According to r²SCAN, Ba2SrBN3 (space group P4/mmm, No. 123) has a unit cell volume (Z = 1) of 138.8 Å³.
At the r2SCAN+D4 level, NbSeI (space group R3m, No. 160) shows a unit cell volume (hexagonal axes) of 964.4 Å³ and a number of formula units Z of 12.
At the r2SCAN+U level, Cs3CoO4 (space group C2/m) shows a unit cell volume of 769.0 Å³, a number of atoms in the cell of 32 and a volume per atom of 24.03 Å³.
According to LDA, Sn3GeTe4 (space group R3m, No. 160) has a unit cell volume (hexagonal axes) of 700.0 Å³, a number of atoms in the cell of 24 and a volume per atom of 29.17 Å³.
According to MACE-MPA-0 (machine-learned potential), CoNi2Cu2 (space group I4/mmm) has a unit cell volume of 113.8 Å³ and a number of atoms in the cell of 10.
According to PET-OMAD-S (machine-learned potential), Sc3In2N5 (space group Immm, No. 71) has a unit cell volume of 234.3 Å³ and a number of formula units Z of 2.
At the PBEsol level, InMoN2 (space group Pmm2, No. 25) shows a unit cell volume of 52.89 Å³ and a number of formula units Z of 1.
At the r2SCANh level, Sr4GeN4 (space group C2/c) shows a unit cell volume (36 atoms) of 650.2 Å³.
According to PBE+D3, osmium digermanide (space group C2/m, No. 12) has a unit cell volume of 187.3 Å³ and a number of formula units Z of 4.
According to r²SCAN, CaPb2F6 (space group P-3, No. 147) has a unit cell volume of 134.5 Å³ and a number of atoms in the cell of 9.
According to rVV10, In2Sb4Se4Te5 (space group Cm, No. 8) has a unit cell volume (30 atoms) of 933.3 Å³ and a volume per atom of 31.11 Å³.
At the PBE+D3(BJ) level, Nb2S3Se (space group P3m1, No. 156) shows a unit cell volume (6 atoms) of 116.1 Å³.
According to MACE-MPA-0 (machine-learned potential), Cd2SnPbP3Sb (space group P1, No. 1) has a unit cell volume of 234.2 Å³ and a number of formula units Z of 1.
According to HSE06+D3, NbS2F2 (space group P-1, No. 2) has a unit cell volume (10 atoms) of 168.6 Å³ and a volume per atom of 16.86 Å³.
According to r2SCAN+rVV10, vanadium oxydibromide (space group Immm, No. 71) has a unit cell volume of 165.8 Å³, a number of atoms in the cell of 8 and a volume per atom of 20.72 Å³.
According to PBEsol, CoRh3Si8 (space group P422, No. 89) has a unit cell volume of 160.8 Å³ and a number of formula units Z of 1.